Calculated properties

trigonal Ti3Mo3C4 (space group #156) / HSE06 / volume: 12 Å³ per atom
half-Heusler LiGaSn (211) surface (space group #216) / r²SCAN / surface energy: 0.7 J/m²
hexagonal Nb3Se4 (10-10) surface (space group #176), outermost layer Nb, subsurface Se / r²SCAN / work function: 3.6 eV
trigonal K2RhF6 (potassium hexafluororhodate(IV)) (space group #164) / r²SCAN (remark: without LO-TO splitting) / highest zone-center phonon frequency: 586 cm⁻¹
orthorhombic Cu2Zn (space group #65) / r²SCAN / unscreened plasma energy of free electrons: 9.00 eV / least unscreened plasma energy over polarisations: 8.47 eV / lowest plasmon: 11.18 eV / plasmonic quality −ε1/ε2 at 633 nm: 6.1 / sunlight absorbed by an opaque piece: 16 % / daylight through a 10 nm film: 54 %
orthorhombic KTaO3 (potassium tantalate) (space group #62), at p = 3 GPa / PBEsol / hole mass (harmonic mean over directions): 2.202 m_e
NaBiHf2O6 (space group Imm2) / DD-RSH-CAM+SOC / calculated band gap: 4.5 eV
Sb12SiO20 (space group I23) / HSE06 / calculated band gap: 3.4 eV
tetragonal Rh4AuIn5 (space group #123) / r²SCAN / colour CIELAB (L*): 77 / colour CIELAB (a*): -1 / colour CIELAB (b*): 6 / colour CIELAB (C*): 6
SrAu3Ga (space group P63/mmc) / r²SCAN / nearest neighbours (Au–Ga): 2.64 Å / nearest neighbours (Sr–Au): 3.32 Å
tetragonal MgCoGe (space group #129), +1.5% biaxial strain parallel to (001), zero out-of-plane strain / r²SCAN / density of states within about 0.2 eV of the Fermi level: 0.558 states/eV per atom / energy relative to the unstrained cell: 5.375 meV/atom / mean in-plane stress, positive in tension: 3.470 GPa
orthorhombic Li7Ca2CuN4 (space group #44) / HSE06 / calculated least direct gap: 1.54 eV / calculated band gap with spin-orbit coupling: 1.39 eV